r2SCAN+rVV10 gives Cs2KCuCl6 [Fm-3m] an EFG tensor eigenvalue Vzz for Cl of 17.0 ×10²¹ V/m², an EFG asymmetry parameter η at the Cl site of 0.00, a magnitude of the Cl quadrupole coupling constant of 33.5 MHz and a position of the highest-frequency peak in the chlorine NQR spectrum of 16.7 MHz.
DFT (r2SCAN) gives monoclinic Ca5Rh2Zn5 [#12] an EFG tensor eigenvalue Vzz for Rh of 4.28 ×10²¹ V/m² and an EFG asymmetry parameter η at the Rh site of 0.47.
DFT (r2SCAN) gives hexagonal HfMn6GaGe5 [#183] an EFG tensor eigenvalue Vzz for Hf of -6.69 ×10²¹ V/m², an EFG asymmetry parameter η at the Hf site of 0.00, a magnitude of the Hf quadrupole coupling constant of 545 MHz, a position of the highest-frequency peak in the hafnium NQR spectrum of 117 MHz, an EFG tensor eigenvalue Vzz for Ga of -1.18 ×10²¹ V/m² and an EFG asymmetry parameter η at the Ga site of 0.00.
r2SCAN+rVV10 predicts that monoclinic CsYMgSe3 [#11] has an EFG tensor eigenvalue Vzz for Mg of 0.89 ×10²¹ V/m², an EFG asymmetry parameter η at the Mg site of 0.86, a magnitude of the Mg quadrupole coupling constant of 4.28 MHz and a position of the highest-frequency peak in the magnesium NQR spectrum of 1.16 MHz.
DFT (r2SCAN) predicts that tetragonal ScPtCuAu [#119] has an EFG tensor eigenvalue Vzz for Sc of -1.52 ×10²¹ V/m², an EFG asymmetry parameter η at the Sc site of 0.00, a magnitude of the Sc quadrupole coupling constant of 8.07 MHz, a position of the highest-frequency peak in the scandium NQR spectrum of 1.73 MHz, an EFG tensor eigenvalue Vzz for Cu of -4.08 ×10²¹ V/m² and an EFG asymmetry parameter η at the Cu site of 0.00.
r2SCAN+rVV10 predicts that triclinic C18H14F2N2Si [#2] has an EFG tensor eigenvalue Vzz for Si of -6.21 ×10²¹ V/m² and an EFG asymmetry parameter η at the Si site of 0.85.
DFT (r2SCAN) predicts that Ca2ZnCrN4 [Pmn21] has an EFG tensor eigenvalue Vzz for Ca of 3.53 ×10²¹ V/m², an EFG asymmetry parameter η at the Ca site of 0.78, a magnitude of the Ca quadrupole coupling constant of 3.49 MHz, a position of the highest-frequency peak in the calcium NQR spectrum of 0.698 MHz, an EFG tensor eigenvalue Vzz for Zn of -4.84 ×10²¹ V/m² and an EFG asymmetry parameter η at the Zn site of 0.85.
DFT (r2SCAN) predicts that rhombohedral Cs2KNp3O12 [#166] has an EFG tensor eigenvalue Vzz for Cs of -1.60 ×10²¹ V/m², an EFG asymmetry parameter η at the Cs site of 0.00, a magnitude of the Cs quadrupole coupling constant of 0.133 MHz, a position of the highest-frequency peak in the cesium NQR spectrum of 0.028 MHz, an EFG tensor eigenvalue Vzz for K of 1.11 ×10²¹ V/m² and an EFG asymmetry parameter η at the K site of 0.00.